1. InAlS2 [C2/m], at 300 K: r2SCAN+rVV10 κ_lat (a axis) 1.1 W m⁻¹ K⁻¹, lattice thermal conductivity along the b axis 4.5 W m⁻¹ K⁻¹, c-axis phonon thermal conductivity k_ph 1.1 W m⁻¹ K⁻¹
2. TaRhCu4 [F-43m, cubic]: r2SCAN meta-GGA elastic tensor component C11 355 GPa, elastic tensor component C12 147 GPa, elastic tensor component C44 80.4 GPa
3. BaAl4Se7(010) slab [Pc, monoclinic], terminated by Se (out of 3 Se) over Se, from the bulk band edges: r2SCAN+rVV10 CBM depth below vacuum 3.49 eV
4. FePtSbO6 [P-31c]: HSE06 hybrid DFT theoretical band-gap energy 2.69 eV